compound, space group, theory, result
TiVGe, I4/mmm, r²SCAN, unit-cell volume 180.8 Å³; number of atoms in the cell 12
KNaSnSb2, I-4m2, r²SCAN+rVV10, unit cell volume 322.7 Å³; number of atoms in the cell 10; volume per atom 32.27 Å³
Ga2TeSe, P63mc, PET-OMAD-S+D3(BJ) (machine-learned potential), conventional cell volume (8 atoms) 203.4 Å³
tetragonal NbPdZn2, "P4/mmm, tetragonal", PET-MAD-S 1.6 (machine-learned potential), unit cell volume 59.78 Å³; number of atoms in the cell 4; volume per atom 14.95 Å³